Calculated properties

crystal; space group; method; result
PbHfS3; Pnma; r2SCAN; "shortest Hf–S bond length 2.50 Å; shortest Pb–S bond length 2.72 Å"
In5GaN3PAs2; Cm; PET-OMAD-S (machine-learned potential); "v_L (polycrystal) 4.602 km s⁻¹; speed of sound (shear waves, polycrystal) 2.314 km s⁻¹; θ_D from the mean sound velocity 284.2 K"
Ag2Zn; C2/c; r2SCAN; "interband ε_2 at 0.5 eV 42; interband ε_2 at 0.75 eV 47; interband ε_2 at 1 eV 41; interband ε_2 at 1.25 eV 27; interband ε_2 at 1.5 eV 18; interband ε_2 at 2 eV 5.6"
Li6V5O12; P1; r²SCAN+U; magnetisation μ_0M 0.40 T